Compound, Space group, Theory, Plasma energy (a) [eV], Plasma energy (c) [eV]
η-MgZn2, P63/mmc, r2SCAN, 5.3, 5.3